Computed values

LiNi4Zn4GaGe2 in Imma, (001) surface; RPBE (remark: on the Zn side of (001), C next to Ni, O to Li and Zn); final-state energy E_FS for CO2 dissociation (adjacent fragments, RPBE) -0.58 eV